First-principles data

La8CoPd2 intermetallic (space group C2/m, no. 12) by r²SCAN (remark: metallic, and in good metals electrons carry most of the heat) => bulk/shear modulus ratio 2.03, longitudinal wave velocity 2.73 km/s, shear wave velocity 1.49 km/s, Debye velocity 1.66 km/s, ΘD 156 K, minimum phonon thermal conductivity 0.32 W m-1 K-1
SrAl7 intermetallic (space group Fm-3m, no. 225) by r²SCAN (remark: metallic, and in good metals electrons carry most of the heat) => bulk/shear modulus ratio 1.44, longitudinal wave velocity 6.30 km/s, shear wave velocity 3.78 km/s, Debye velocity 4.18 km/s, ΘD 466 K, minimum phonon thermal conductivity 1.1 W m-1 K-1
yttrium bismuth oxide (Y3BiO3) (space group C2/m, no. 12) by r²SCAN => bulk/shear modulus ratio 2.18, longitudinal wave velocity 5.03 km/s, shear wave velocity 2.68 km/s, Debye velocity 2.99 km/s, ΘD 335 K, minimum phonon thermal conductivity 0.82 W m-1 K-1
HfSe (space group I41md) by r²SCAN => bulk/shear modulus ratio 1.68, longitudinal wave velocity 4.73 km/s, shear wave velocity 2.72 km/s, Debye velocity 3.02 km/s, ΘD 335 K, minimum phonon thermal conductivity 0.79 W m-1 K-1
strontium iron molybdenum oxide (Sr3FeMoO7) (space group I4mm, no. 107) by r²SCAN+U => bulk/shear modulus ratio 1.96, longitudinal wave velocity 6.34 km/s, shear wave velocity 3.49 km/s, Debye velocity 3.89 km/s, ΘD 487 K, minimum phonon thermal conductivity 1.3 W m-1 K-1
calcium nickel phosphide (Ca2NiP2) (space group C2/m, no. 12) by r²SCAN (remark: metallic, and in good metals electrons carry most of the heat) => bulk/shear modulus ratio 1.63, longitudinal wave velocity 6.34 km/s, shear wave velocity 3.68 km/s, Debye velocity 4.09 km/s, ΘD 451 K, minimum phonon thermal conductivity 1.0 W m-1 K-1
magnesium vanadium oxide (MgV2O4) (space group Cm, no. 8) by r²SCAN+U => bulk/shear modulus ratio 2.63, longitudinal wave velocity 8.01 km/s, shear wave velocity 4.03 km/s, Debye velocity 4.52 km/s, ΘD 611 K, minimum phonon thermal conductivity 1.8 W m-1 K-1
La7IrPt4 intermetallic (space group Cm, no. 8) by r²SCAN (remark: metallic, and in good metals electrons carry most of the heat) => bulk/shear modulus ratio 3.57, longitudinal wave velocity 2.95 km/s, shear wave velocity 1.33 km/s, Debye velocity 1.50 km/s, ΘD 145 K, minimum phonon thermal conductivity 0.33 W m-1 K-1
Pt2NiIn intermetallic (space group P4/mmm, no. 123) by r²SCAN (remark: metallic, and in good metals electrons carry most of the heat) => bulk/shear modulus ratio 2.53, longitudinal wave velocity 4.44 km/s, shear wave velocity 2.26 km/s, Debye velocity 2.53 km/s, ΘD 304 K, minimum phonon thermal conductivity 0.81 W m-1 K-1
PtSiS (space group P213) by r²SCAN => bulk/shear modulus ratio 1.72, longitudinal wave velocity 5.71 km/s, shear wave velocity 3.27 km/s, Debye velocity 3.63 km/s, ΘD 426 K, minimum phonon thermal conductivity 1.1 W m-1 K-1
Ba2MgIn6 intermetallic (space group P-3m1, no. 164) by r²SCAN (remark: metallic, and in good metals electrons carry most of the heat) => bulk/shear modulus ratio 1.88, longitudinal wave velocity 3.26 km/s, shear wave velocity 1.82 km/s, Debye velocity 2.02 km/s, ΘD 194 K, minimum phonon thermal conductivity 0.40 W m-1 K-1
niobium oxide (Nb3O5) (space group Cc, no. 9) by r²SCAN => bulk/shear modulus ratio 2.21, longitudinal wave velocity 6.52 km/s, shear wave velocity 3.46 km/s, Debye velocity 3.87 km/s, ΘD 505 K, minimum phonon thermal conductivity 1.4 W m-1 K-1
CaLaBi6 (space group P4/mmm) by r²SCAN+rVV10 (remark: metallic, and in good metals electrons carry most of the heat) => bulk/shear modulus ratio 4.34, longitudinal wave velocity 2.72 km/s, shear wave velocity 1.14 km/s, Debye velocity 1.29 km/s, ΘD 123 K, minimum phonon thermal conductivity 0.28 W m-1 K-1
LaHfPt2Al intermetallic (space group I-4m2, no. 119) by r²SCAN (remark: metallic, and in good metals electrons carry most of the heat) => bulk/shear modulus ratio 4.62, longitudinal wave velocity 3.76 km/s, shear wave velocity 1.54 km/s, Debye velocity 1.75 km/s, ΘD 187 K, minimum phonon thermal conductivity 0.50 W m-1 K-1
La3Pd2PtSn3 intermetallic (space group P-62m, no. 189) by r²SCAN (remark: metallic, and in good metals electrons carry most of the heat) => bulk/shear modulus ratio 2.09, longitudinal wave velocity 4.08 km/s, shear wave velocity 2.20 km/s, Debye velocity 2.46 km/s, ΘD 254 K, minimum phonon thermal conductivity 0.57 W m-1 K-1
calcium indium germanide (Ca2InGe) (space group Amm2, no. 38) by r²SCAN (remark: metallic, and in good metals electrons carry most of the heat) => bulk/shear modulus ratio 1.33, longitudinal wave velocity 4.66 km/s, shear wave velocity 2.86 km/s, Debye velocity 3.16 km/s, ΘD 310 K, minimum phonon thermal conductivity 0.63 W m-1 K-1
sodium stannate trihydrate (Na2Sn(OH)6) (space group R-3, no. 148) by r²SCAN+rVV10 => bulk/shear modulus ratio 1.53, longitudinal wave velocity 4.65 km/s, shear wave velocity 2.75 km/s, Debye velocity 3.04 km/s, ΘD 432 K, minimum phonon thermal conductivity 1.3 W m-1 K-1
lanthanum cobalt rhodium germanide (La2CoRhGe4) (space group Amm2, no. 38) by r²SCAN (remark: metallic, and in good metals electrons carry most of the heat) => bulk/shear modulus ratio 2.02, longitudinal wave velocity 4.59 km/s, shear wave velocity 2.51 km/s, Debye velocity 2.80 km/s, ΘD 307 K, minimum phonon thermal conductivity 0.73 W m-1 K-1
PrNi2In intermetallic (space group Pmma, no. 51) by r²SCAN (remark: metallic, and in good metals electrons carry most of the heat) => bulk/shear modulus ratio 2.49, longitudinal wave velocity 4.06 km/s, shear wave velocity 2.07 km/s, Debye velocity 2.32 km/s, ΘD 260 K, minimum phonon thermal conductivity 0.64 W m-1 K-1
Ti2VGa intermetallic (space group Ama2, no. 40) by r²SCAN (remark: metallic, and in good metals electrons carry most of the heat) => bulk/shear modulus ratio 1.86, longitudinal wave velocity 6.02 km/s, shear wave velocity 3.36 km/s, Debye velocity 3.74 km/s, ΘD 447 K, minimum phonon thermal conductivity 1.1 W m-1 K-1
TaTeSe (space group P21/m) by r²SCAN+rVV10 (remark: metallic, and in good metals electrons carry most of the heat) => bulk/shear modulus ratio 1.48, longitudinal wave velocity 2.76 km/s, shear wave velocity 1.65 km/s, Debye velocity 1.82 km/s, ΘD 185 K, minimum phonon thermal conductivity 0.39 W m-1 K-1
calcium ruthenium rhodium germanide (CaRuRhGe2) (space group I-4m2, no. 119) by r²SCAN (remark: metallic, and in good metals electrons carry most of the heat) => bulk/shear modulus ratio 1.89, longitudinal wave velocity 5.18 km/s, shear wave velocity 2.89 km/s, Debye velocity 3.21 km/s, ΘD 365 K, minimum phonon thermal conductivity 0.89 W m-1 K-1
Ti4Sn2CO (space group P-3m1, no. 164) by r²SCAN (remark: metallic, and in good metals electrons carry most of the heat) => bulk/shear modulus ratio 1.88, longitudinal wave velocity 6.11 km/s, shear wave velocity 3.41 km/s, Debye velocity 3.79 km/s, ΘD 460 K, minimum phonon thermal conductivity 1.2 W m-1 K-1
AgBiOTe (space group P4/nmm, no. 129) by r²SCAN => bulk/shear modulus ratio 2.50, longitudinal wave velocity 3.49 km/s, shear wave velocity 1.79 km/s, Debye velocity 2.00 km/s, ΘD 215 K, minimum phonon thermal conductivity 0.51 W m-1 K-1